Simulation summary

Crystal  Space group  Method  Resistivity × MFP, worst axis [×10⁻¹⁶ Ω m²]
hexagonal Y4InSnN2  P-6m2  DFT (r2SCAN)  129
tetragonal ScZnGa5  P4/mmm  DFT (r2SCAN)  12.7